First-principles data

monoclinic GaLiSi2O6 (C2/c, no. 15), point defect Ga_Li, in the growth that favours it most
functional: r2SCAN with HSE06 band edges
remark: further charges may be stable; The perfect crystal gains by a distortion that a defect or a carrier set off in another calculation, so it is probably unstable at 0 K, and these numbers are for the undistorted form
defect formation energy ΔH_D,q (q = +2, E_F = E_V): -5.50 eV
defect formation energy ΔH_D,q (q = +1, E_F = E_V): -1.77 eV
defect formation energy ΔH_D,q (q = 0, E_F = E_V): 2.46 eV

CaGe4O9 (C2), Ge vacancy, site 4c at 0.22 0.29 0.32, in the growth that favours it most
functional: r2SCAN with HSE06 band edges
remark: further charges may be stable
defect formation energy ΔH_D,q (q = -3, E_F = E_V): 14.98 eV
defect formation energy ΔH_D,q (q = -4, E_F = E_V): 18.18 eV

monoclinic TiCu2Se3 (C2/m, no. 12), point defect Va_Cu, site 4i at 0.29 0 0.56, in the growth that favours it most
functional: r2SCAN with HSE06 band edges
defect formation energy ΔH_D,q (q = 0, E_F = E_V): 0.39 eV
defect formation energy ΔH_D,q (q = -1, E_F = E_V): 0.41 eV

orthorhombic In5Ba2P5 (Pnma, no. 62), point defect Ge_P, site 4c at 0.3 0.25 0.12, in the growth that favours it most
functional: r2SCAN+rVV10 with HSE06 band edges
defect formation energy ΔH_D,q (q = 0, E_F = E_V): 0.37 eV
defect formation energy ΔH_D,q (q = -1, E_F = E_V): 0.40 eV

wurtzite AlN (P63mc), Si on N's site, in the growth that favours it most
functional: r2SCAN with HSE06 band edges
remark: further charges may be stable
defect formation energy ΔH_D,q (q = +2, E_F = E_V): 1.81 eV
defect formation energy ΔH_D,q (q = +1, E_F = E_V): 3.59 eV
defect formation energy ΔH_D,q (q = 0, E_F = E_V): 6.01 eV
defect formation energy ΔH_D,q (q = -1, E_F = E_V): 9.09 eV

Ba2ZnBi2 (Ibam), Tb on Ba's site, in the growth that favours it most
functional: r2SCAN+rVV10 with HSE06 band edges
defect formation energy ΔH_D,q (q = +1, E_F = E_V): 0.77 eV
defect formation energy ΔH_D,q (q = 0, E_F = E_V): 1.30 eV

orthorhombic CuP2Se (Pbca, no. 61), point defect Sb_Se, in the growth that favours it most
functional: r2SCAN+rVV10 with HSE06 band edges
remark: further charges may be stable
defect formation energy ΔH_D,q (q = 0, E_F = E_V): 2.06 eV
defect formation energy ΔH_D,q (q = -1, E_F = E_V): 2.12 eV

orthorhombic ZnRb2H4 (Pnma, no. 62), point defect Cu_Zn, in equilibrium with the phases into which the crystal would decompose
functional: r2SCAN with HSE06 band edges
defect formation energy ΔH_D,q (q = +1, E_F = E_V): -0.72 eV
defect formation energy ΔH_D,q (q = 0, E_F = E_V): 1.80 eV
defect formation energy ΔH_D,q (q = -1, E_F = E_V): 4.57 eV

RbTi2Br9 (P2/c), Rb vacancy, in equilibrium with the phases into which the crystal would decompose
functional: r2SCAN+rVV10 with HSE06 band edges
remark: further charges may be stable
defect formation energy ΔH_D,q (q = 0, E_F = E_V): 1.61 eV
defect formation energy ΔH_D,q (q = -1, E_F = E_V): 2.38 eV

tetradymite-type Bi2Te2Se (R-3m), Se vacancy, in the growth that favours it most
functional: r2SCAN+rVV10 with HSE06 band edges
remark: further charges may be stable
defect formation energy ΔH_D,q (q = +2, E_F = E_V): 0.34 eV
defect formation energy ΔH_D,q (q = +1, E_F = E_V): 0.95 eV
defect formation energy ΔH_D,q (q = 0, E_F = E_V): 1.55 eV

Ag2ZnO4 (I41/a), O vacancy, in equilibrium with the phases into which the crystal would decompose
functional: r2SCAN with HSE06 band edges
remark: further charges may be stable; The perfect crystal gains by a distortion that a defect or a carrier set off in another calculation, so it is probably unstable at 0 K, and these numbers are for the undistorted form
defect formation energy ΔH_D,q (q = +1, E_F = E_V): -0.35 eV
defect formation energy ΔH_D,q (q = 0, E_F = E_V): 0.75 eV
defect formation energy ΔH_D,q (q = -1, E_F = E_V): 2.27 eV
defect formation energy ΔH_D,q (q = -2, E_F = E_V): 4.14 eV

tetragonal MoBaO4, point defect Va_Mo, in the growth that favours it most
functional: r2SCAN with HSE06 band edges
defect formation energy ΔH_D,q (q = +3, E_F = E_V): 0.60 eV
defect formation energy ΔH_D,q (q = +2, E_F = E_V): 0.54 eV
defect formation energy ΔH_D,q (q = +1, E_F = E_V): 1.96 eV
defect formation energy ΔH_D,q (q = 0, E_F = E_V): 5.08 eV
defect formation energy ΔH_D,q (q = -1, E_F = E_V): 8.64 eV

triclinic Zr3Lu4O12 (P1, no. 1), point defect Zr_i, in the growth that favours it most
functional: r2SCAN with HSE06 band edges
defect formation energy ΔH_D,q (q = +4, E_F = E_V): -11.59 eV
defect formation energy ΔH_D,q (q = +3, E_F = E_V): -7.97 eV
defect formation energy ΔH_D,q (q = +2, E_F = E_V): -4.13 eV
defect formation energy ΔH_D,q (q = +1, E_F = E_V): 0.10 eV
defect formation energy ΔH_D,q (q = 0, E_F = E_V): 4.66 eV
defect formation energy ΔH_D,q (q = -1, E_F = E_V): 9.51 eV

enargite-type Cu3SbS4, point defect Sb_S, site 2a at 0 0.18 0.64, in the growth that favours it most
functional: r2SCAN with HSE06 band edges
remark: further charges may be stable
defect formation energy ΔH_D,q (q = +1, E_F = E_V): 1.83 eV

orthorhombic MgBaTe2 (Pnma, no. 62), point defect I_Te, site 4c at 0.13 0.25 0.75, in the growth that favours it most
functional: r2SCAN+rVV10 with HSE06 band edges
defect formation energy ΔH_D,q (q = +1, E_F = E_V): -1.17 eV
defect formation energy ΔH_D,q (q = 0, E_F = E_V): 0.77 eV
defect formation energy ΔH_D,q (q = -1, E_F = E_V): 3.26 eV

triclinic BaAl2P4O14 (P-1, no. 2), point defect O_i, in the growth that favours it most
functional: r2SCAN with HSE06 band edges
defect formation energy ΔH_D,q (q = +1, E_F = E_V): 1.91 eV
defect formation energy ΔH_D,q (q = -1, E_F = E_V): 5.45 eV
defect formation energy ΔH_D,q (q = -2, E_F = E_V): 9.28 eV

monoclinic SnGa4S7 (Pc, no. 7), point defect S_Sn, in the growth that favours it most
functional: r2SCAN with HSE06 band edges
defect formation energy ΔH_D,q (q = +2, E_F = E_V): 1.53 eV
defect formation energy ΔH_D,q (q = +1, E_F = E_V): 1.55 eV
defect formation energy ΔH_D,q (q = 0, E_F = E_V): 1.92 eV
defect formation energy ΔH_D,q (q = -1, E_F = E_V): 3.70 eV
defect formation energy ΔH_D,q (q = -2, E_F = E_V): 5.09 eV

Ge3TeSe2 (P3m1), Tb on Ge's site, site 1a at 0 0 0, in the growth that favours it most
functional: r2SCAN+rVV10 with HSE06 band edges
defect formation energy ΔH_D,q (q = +1, E_F = E_V): 0.71 eV
defect formation energy ΔH_D,q (q = -1, E_F = E_V): 1.87 eV

monoclinic InLi4AsO6 (C2, no. 5), point defect In_As, in the growth that favours it most
functional: r2SCAN with HSE06 band edges
defect formation energy ΔH_D,q (q = 0, E_F = E_V): 2.71 eV
defect formation energy ΔH_D,q (q = -1, E_F = E_V): 3.02 eV
defect formation energy ΔH_D,q (q = -2, E_F = E_V): 4.62 eV

Ga7BN8 (Cm), O on N's site, site 4b at 0.08 0.28 0.53, in the growth that favours it most
functional: r2SCAN with HSE06 band edges
remark: further charges may be stable
defect formation energy ΔH_D,q (q = +1, E_F = E_V): -2.55 eV
defect formation energy ΔH_D,q (q = -1, E_F = E_V): 4.03 eV

AgIn2AsS2 (I-4m2), F on S's site, in the growth that favours it most
functional: r2SCAN+rVV10 with HSE06 band edges
defect formation energy ΔH_D,q (q = +1, E_F = E_V): 0.56 eV
defect formation energy ΔH_D,q (q = 0, E_F = E_V): 1.35 eV
defect formation energy ΔH_D,q (q = -1, E_F = E_V): 2.41 eV

tetragonal PtS, point defect P_S, in the growth that favours it most
functional: r2SCAN with HSE06 band edges
remark: further charges may be stable
defect formation energy ΔH_D,q (q = -1, E_F = E_V): 1.42 eV

tetragonal AlCuGeS4 (I-4, no. 82), point defect Si_Al, in the growth that favours it most
functional: r2SCAN with HSE06 band edges
defect formation energy ΔH_D,q (q = +1, E_F = E_V): -0.77 eV
defect formation energy ΔH_D,q (q = -1, E_F = E_V): 3.75 eV
defect formation energy ΔH_D,q (q = -2, E_F = E_V): 6.53 eV
defect formation energy ΔH_D,q (q = -3, E_F = E_V): 9.44 eV

cubic perovskite CaCsF3 (Pm-3m, no. 221), point defect Va_F, in the growth that favours it most
functional: r2SCAN with HSE06 band edges
defect formation energy ΔH_D,q (q = +1, E_F = E_V): -5.89 eV
defect formation energy ΔH_D,q (q = 0, E_F = E_V): 0.90 eV
defect formation energy ΔH_D,q (q = -1, E_F = E_V): 9.57 eV